r²SCAN run on BeDy₂Ru₂Si₃ [Amm2] (remark: 4f levels left out) finished: calculated energy band gap = 0.0 eV